DFT results

(100) C15 HfFe2 surface (Fd-3m), terminated by a half layer of Hf, with 2 Fe beneath | DFT-r2SCAN | atom-projected moment m of the Hf atoms closest to the surface: 0.56 Bohr magnetons | atom-projected moment m of the Fe atoms closest to the surface: 2.79 Bohr magnetons
(001) PuPt surface (Cmcm), PuPt-terminated, with PuPt beneath | DFT-r2SCAN | atom-projected moment m of the Pu atoms closest to the surface: 5.03 Bohr magnetons
(111) cubic Laves phase YbRh2 surface, terminated by a half layer of Rh, with Yb beneath | DFT-r2SCAN | atom-projected moment m of the Yb atoms closest to the surface: 0.31 Bohr magnetons
(001) Mn(SeO3)2 surface (P21/c), terminated by a half layer of Mn, with O beneath | r2SCAN+U | atom-projected moment m of the Mn atoms closest to the surface: 3.22 Bohr magnetons
(110) fcc Pd surface, Pd-terminated, with Pd beneath | DFT-r2SCAN | atom-projected moment m of the Pd atoms closest to the surface: 0.42 Bohr magnetons